First-principles data

| crystal | symmetry | case | method | remark | (+/0) donor level above the valence band [eV] | (+/0) donor level below the conduction band [eV] |
|---|---|---|---|---|---|---|
| Rb2TbScTe4 | P2/m | Zr on Tb's site | DD-RSH-CAM | 4f levels left out | 1.36 | 0.75 |